First-principles data

[rMS-RPBEl] Mg2SeTe (P3m1): cell volume V = 123.9 Å³, number of atoms in the cell = 4, volume per atom = 30.97 Å³
[AM05] MgZnIn4O8 (F-43m, cubic): cell volume V = 731.8 Å³, number of atoms in the cell = 56, volume per atom = 13.07 Å³